First-principles data

| crystal | symmetry | method | result |
|---|---|---|---|
| tetragonal Cs2SnBr5Cl | I4mm, #107 | PET-OMat-S (machine-learned potential) | conventional cell volume (18 atoms) 703.8 Å³ |
| tetragonal Sr4Bi2O | I4/mmm, #139 | MACE-MPA-0 (machine-learned potential) | volume of the unit cell (14 atoms) 448.3 Å³ |
| cubic Fr2KScI6 | Fm-3m, #225 | PET-MAD-S 1.6 (machine-learned potential) | volume of the unit cell (40 atoms) 1933 Å³ |
| monoclinic Hf4AgZnAl6 | C2/m, #12 | PET-OMAD-S (machine-learned potential) | cell volume V 404.9 Å³; number of formula units Z 2; volume per atom 16.87 Å³ |